At the r2SCAN level, MgS2O7 (magnesium pyrosulfate) in P-1, no. 2 shows a mean on site force constant (Mg) of 159 N/m, a mean on site force constant (S) of 1298 N/m and a mean on site force constant (O) of 410 N/m.
At the r2SCAN level, the (001) surface of MoZrO5 in C2/c, no. 15 (terminated by a half layer of Zr, with O beneath, from the bulk band edges) shows a surface ionization energy of 8.04 eV.
According to r²SCAN+U, MnTlF4 in C2/c, no. 15 has a magnetisation of 0.51 T.
According to r²SCAN with HSE06 band edges, crystalline WZn/a-ZrO2, with 2 interfacial O atoms per nm² (remark: a learned potential made the glass; doubtful) has a hole barrier of 3.795 eV.
At the r2SCAN level, Al3Fe8Nb in P3m1, no. 156 shows a volume of 12.9 Å³/atom.
At the r2SCAN level, RhPdLi2F8 in Cmmm, no. 65 shows a magnetic moment of 0.08 μB/atom.
At the HSE06 level, CsLiTeBr6 in P312 shows a calculated least direct gap of 3.38 eV, a calculated band gap with spin-orbit coupling of 2.93 eV and a calculated least direct gap with spin-orbit coupling of 2.97 eV.
According to r2SCAN, Ru3Ce2Ge5 in Ibam, no. 72 has an electrons per atom (filled shells, Ce 5d) of 2.3, a band centre from the Fermi level (filled shells, Ce 5d) of -2.88 eV, an electrons per atom (filled shells, Ce 4f) of 1.1, a band centre from the Fermi level (filled shells, Ce 4f) of -0.41 eV, an electrons per atom (filled shells, Ru 4d) of 7.4 and a band centre from the Fermi level (filled shells, Ru 4d) of -2.45 eV.
At the PET-OMat-S (machine-learned potential) level, Zn5Be2S5Te2 in R3m, no. 160 shows a lowest optical phonon at the zone centre (negative if imaginary) of 25.23 cm⁻¹.
According to r2SCAN, ordered Ba0.0625Sr0.875Ca0.0625 in P4/mmm, no. 123 has a mean Bader basin volume (Ba) of 52.5 Å³, a mean Bader basin volume (Sr) of 53.7 Å³ and a mean Bader basin volume (Ca) of 82.7 Å³.
At the r2SCAN level, AlAu4Pd in Amm2, no. 38 shows a states at Fermi level with spin-orbit coupling of 0.36 per eV per atom.
At the r2SCAN level, a neutral vacancy on the B sublattice in ScB4 in P4/mbm, no. 127 (site 4e at 0 0 0.2, B-rich) shows a formation energy of 1.26 eV.
According to r²SCAN and r²SCAN+rVV10, Ag2Ga2Te3Se in C2 has a highest polar longitudinal frequency of 242 cm-1.
At the HSE06 level, PtPdTeO6 in P-31c, no. 163 shows a calculated band gap of 2.66 eV.
According to r2SCAN, the (001) surface of Ir6VTi5 in Immm, no. 71 (18.2 Å film) has a mean distance to the nearest neighbour of 2.600 Å, a distance between the film's outermost nuclei of 16.76 Å and a shortest distance between two atoms of 2.502 Å.
At the HSE06 level, the (110) surface of AgZr2Hf in P4/mmm, no. 123 (4.4 Å film) shows a density of states within about 0.2 eV of the Fermi level of 0.855 states/eV per atom.
At the r2SCAN level, a-AlSiTiYOx (Al:Si:Ti:Y = 36:28:22:14) (remark: a learned potential made the glass) shows a static dielectric constant of 10.635.
According to r²SCAN+rVV10, a-Sb–Se (8 at.% Sb and 92 at.% Se) (remark: a learned potential made the glass) has a density of 4.38 g/cm³.
According to r²SCAN+rVV10, the (10-10) surface of ordered CdTe0.8S0.2 in P3m1, no. 156 has a surface energy of 0.32 J/m2.
At the r2SCAN level, YbPrS3 in Cmcm, no. 63 shows an electrons per atom (filled shells, Pr 5d) of 1.7, an electrons per atom (filled shells, Yb 5d) of 1.9, an electrons per atom (filled shells, Yb 4f) of 13.3, a band centre from the Fermi level (filled shells, Yb 4f) of -1.58 eV, an electrons per atom (filled shells, S 3p) of 4.7 and a band centre from the Fermi level (filled shells, S 3p) of -1.93 eV.
According to Stillinger-Weber (force field), Zn3Cd2S2Se3 in R3m, no. 160 (+1% biaxial strain in the (11-20) plane) has a lowest optical phonon at the zone centre (negative if imaginary) of 46.86 cm⁻¹.
At the r²SCAN+rVV10 and r²SCAN level, ZrAg2Cs2Te4 in C222, no. 21 shows a strongest Raman line of 158 cm-1, a strongest Raman line percent of area of 37, a strongest Raman line efficiency of 1400 ×10⁻⁹ per cm per sr, a total Raman efficiency of 3700 ×10⁻⁹ per cm per sr and a mean electronic permittivity of 5.69.
At the r²SCAN+rVV10 level, C15H16BrNO5 in P-1, no. 2 shows a nearest neighbours (C–H) of 1.08 Å, a nearest neighbours (C–O) of 1.21 Å, a nearest neighbours (O–N) of 1.22 Å, a nearest neighbours (C–C) of 1.35 Å and a nearest neighbours (C–Br) of 1.91 Å.
According to r²SCAN+U, CrMn2Na2O6 in C2, no. 5 has an electron density of states mass of 5.0 m_e, an effective density of conduction states at 300 K of 2.8e+20 per cm³, a distance to the next conduction band of its spin of 0.35 eV, a distance to the conduction bottom of the other spin of 0.17 eV, a hole mass of 16 m_e and a hole density of states mass of 9.2 m_e.